AcOF (space group F-43m) by r²SCAN => conventional cell volume (Z = 4) 211.1 Å³
La2W3O12 (space group C2/c) by r²SCAN => cell volume 1035 Å³, number of atoms in the cell 68